DFT results

compound	space group	functional	result
Pr<sub>2</sub>Ni<sub>3</sub>Ge<sub>5</sub>	#72	r²SCAN	E_above_hull 12 meV per atom; D(E<sub>F</sub>) 0.30 per eV per atom; band-structure Sommerfeld coefficient γ<sub>band</sub> 7.1 mJ/(mol K²); mass per unit volume 7.89 g/cm³
Mg<sub>2</sub>NiRhP<sub>2</sub>	#72	r²SCAN	E_above_hull 99 meV per atom; atomization energy per atom 4.04 eV per atom; D(E<sub>F</sub>) 0.48 per eV per atom; band-structure Sommerfeld coefficient γ<sub>band</sub> 6.78 mJ/(mol K²); mass per unit volume 5.09 g/cm³
Ca3PtSn5	P-62m	r²SCAN	E_above_hull 46 meV per atom; atomization energy per atom 3.79 eV per atom; D(E<sub>F</sub>) 0.37 per eV per atom; band-structure Sommerfeld coefficient γ<sub>band</sub> 7.92 mJ/(mol K²); mass per unit volume 6.42 g/cm³; SOC-corrected formation energy -0.644 eV per atom
Fe<sub>3</sub>VSe<sub>4</sub>	#81	r²SCAN	phonon entropy S<sub>ph</sub>(50 K) 36.8 J/(mol K); phonon entropy S<sub>ph</sub>(100 K) 96.0 J/(mol K); phonon entropy S<sub>ph</sub>(200 K) 197.6 J/(mol K); phonon entropy S<sub>ph</sub>(298 K) 268.8 J/(mol K); phonon entropy S<sub>ph</sub>(600 K) 403.2 J/(mol K); phonon entropy S<sub>ph</sub>(1000 K) 504.0 J/(mol K)